Simulation summary

We ran DFT-r2SCAN on La6Pb3N2 in I4/mmm, tetragonal and found that its cell volume V is 669.0 Å³, its number of atoms in the cell is 22 and its volume per atom is 30.41 Å³.

When Sr2SnS3F2 in Pnma, orthorhombic is calculated with LAK, the unit cell volume is 689.6 Å³ and the number of atoms in the cell is 32.

We ran DFT-PBEsol on IrBiS in Pca2_1, orthorhombic and found that its cell volume is 231.9 Å³ and its number of formula units Z is 4.

When Sc4CoC2O in P6_3/mmc, hexagonal is calculated with DFT-PBEsol, the unit cell volume (16 atoms) is 209.0 Å³.

We ran PET-OMAD-S (machine-learned potential) on AgNa2Cl3 in P-3m1 and found that its cell volume is 128.5 Å³, its number of formula units Z is 1 and its volume per atom is 21.42 Å³.

We ran DFT-r2SCAN on La2Ir2Ga3 in C2/m, monoclinic and found that its cell volume V (Z = 2) is 289.4 Å³.

We ran DFT-PBEsol on K2SnI6 in Fm-3m and found that its volume of the unit cell (Z = 4) is 1483 Å³ and its volume per atom is 41.18 Å³.

When LiZrRuBi in F-43m is calculated with DFT-PBEsol, the unit cell volume (Z = 4) is 274.3 Å³.

When Hg3Cl2 in I4/mmm, tetragonal is calculated with r2SCAN+D3, the unit cell volume is 323.0 Å³ and the number of formula units Z is 2.

When Hf3ZrCN3 in Pm-3m, cubic is calculated with DFT-r2SCAN, the conventional cell volume is 95.36 Å³ and the number of formula units Z is 1.

We ran DFT-r2SCAN on Sb4SiSe4S4 in Imm2, orthorhombic and found that its cell volume (Z = 2) is 718.9 Å³.

When Mg4HgO5 in I4/m is calculated with r2SCAN+rVV10, the volume of the conventional unit cell (20 atoms) is 208.2 Å³.

When CaSbO3 in R-3 is calculated with DFT-HSE06, the unit cell volume (hexagonal axes) is 408.7 Å³ and the number of atoms in the cell is 30.

We ran DFT-r2SCAN on CsAgH2 in C2/c and found that its unit cell volume (Z = 4) is 358.2 Å³.

We ran DFT-r2SCAN on MgPd7Pt4 in P-1, triclinic and found that its conventional cell volume (12 atoms) is 180.5 Å³.

We ran DFT-PBE on Tb2CoSi2 in C2/m, monoclinic and found that its cell volume (Z = 4) is 380.6 Å³.

We ran DFT-r2SCAN on Ti2CuAuSi2 in Immm, orthorhombic and found that its volume of the conventional unit cell (Z = 2) is 178.6 Å³ and its volume per atom is 14.88 Å³.

We ran DFT-r2SCAN on ZrTi2Ni3PdAs4 in Pm, monoclinic and found that its unit cell volume (Z = 1) is 171.2 Å³ and its volume per atom is 15.56 Å³.

We ran PET-MAD-S 1.6 (machine-learned potential) on ZrWN in P4/nmm, tetragonal and found that its volume of the conventional unit cell (6 atoms) is 84.97 Å³ and its volume per atom is 14.16 Å³.

We ran DFT-PBEsol on Bi2RuNiO6 in P4/mmm, tetragonal (remark: doubtful) and found that its unit cell volume is 116.0 Å³, its number of formula units Z is 1 and its volume per atom is 11.60 Å³.

We ran DFT-PBEsol on Cu8Ga in I4/mmm, tetragonal and found that its unit cell volume is 212.1 Å³ and its number of formula units Z is 2.

When BiNbO4 in I41/amd is calculated with MS1, the unit-cell volume is 378.4 Å³ and the number of formula units Z is 4.

We ran DFT-PBE on Ta3Hf2MnSb2 in Pm, monoclinic and found that its cell volume V (Z = 1) is 150.7 Å³.

When CaPt2GeSi in P4/nmm, tetragonal is calculated with rVV10, the unit cell volume is 190.6 Å³, the number of atoms in the cell is 10 and the volume per atom is 19.06 Å³.

We ran DFT-PBE on Sr2LaTaAs4 in C2/m and found that its unit cell volume (16 atoms) is 426.7 Å³.

We ran PET-MAD-S 1.6 (machine-learned potential) on Nb2SC in Imm2 and found that its unit-cell volume (Z = 2) is 108.2 Å³.

We ran BLYP on CdBe4S5 in R3m, rhombohedral and found that its unit cell volume (hexagonal axes) is 508.3 Å³ and its number of formula units Z is 3.

When PdNi3Si4 in Pm, monoclinic is calculated with DFT-PBE, the unit cell volume (8 atoms) is 103.7 Å³.

When Hf6Ta7B16 in Imm2, orthorhombic is calculated with DFT-r2SCAN, the unit cell volume is 644.4 Å³ and the number of formula units Z is 2.

We ran DFT-PBEsol on CsDyS2 in R-3m and found that its unit cell volume (hexagonal axes) is 335.0 Å³ and its number of atoms in the cell is 12.

We ran r2SCAN+rVV10 on Y3Ru2Hg in P-3m1, trigonal and found that its volume of the conventional unit cell is 126.2 Å³ and its number of atoms in the cell is 6.

We ran DFT-PBEsol on GaAlSb2 in P3m1, trigonal and found that its unit-cell volume (4 atoms) is 115.7 Å³.